[r2SCAN+rVV10] CdCaI4 (C2/m, monoclinic): conventional cell volume = 456.7 Å³, number of atoms in the cell = 12